First-principles data

When an orthorhombic Mg2Au(0 0 1) slab in Pnma (top layer Mg, then Au) is calculated with r2SCAN, the surface energy is 1.00 J/m². We ran r2SCAN on the (10-11) surface of GeSi7C8 in P63mc (remark: may be polar) and found that its surface energy is 3.24 J/m².